Task: estimate the non-SCC DFTB (tight binding) result for SiO2 (Cc).
Answer: unit cell volume 343.4 Å³, number of atoms in the cell 24 and volume per atom 14.31 Å³

Task: estimate the r2SCAN+rVV10 result for C₇H₄FeN₃O₂S₂ (P1̄).
Answer: cell volume V (Z = 2) 471.6 Å³

Task: estimate the GGA-PBEsol result for NiPd₂Co (P2/m).
Answer: unit cell volume 50.91 Å³ and number of formula units Z 1

Task: estimate the vdW-DF3-opt2 result for PdHg₂I₆ (P1̄).
Answer: unit cell volume 329.0 Å³ and number of atoms in the cell 9

Q: What does PET-OMat-S (machine-learned potential) give for Co₂NiSiGe (P6̄m2)?
A: The unit cell volume (Z = 1) is 61.96 Å³ and the volume per atom is 12.39 Å³.

Task: estimate the GGA-PBEsol result for HgZn₂CdSe₃Te (Cc).
Answer: unit cell volume 856.2 Å³ and number of formula units Z 4

Q: What does GGA-PBE give for Pb₃Gd (Pm3̄m)?
A: The unit cell volume (4 atoms) is 118.5 Å³ and the volume per atom is 29.63 Å³.

Q: What does SOGGA give for NiV₂Ta (Ama2)?
A: The cell volume V is 215.8 Å³ and the number of atoms in the cell is 16.

Q: What does r²SCAN give for Sc4In2O (I4/mmm)?
A: The cell volume V is 286.5 Å³ and the number of atoms in the cell is 14.

Q: What does r²SCAN give for Hf₂Sb (P6₃/mmc)?
A: The volume of the unit cell is 128.2 Å³, the number of formula units Z is 2 and the volume per atom is 21.36 Å³.

Task: estimate the MACE-MPA-0+D3(BJ) (machine-learned potential) result for orthorhombic InS (Pnnm).
Answer: cell volume V (Z = 4) 187.1 Å³ and volume per atom 23.39 Å³

Q: What does Stillinger-Weber (force field) give for Cd₅Se₃Te₂ (Imm2)?
A: The unit-cell volume is 601.6 Å³, the number of atoms in the cell is 20 and the volume per atom is 30.08 Å³.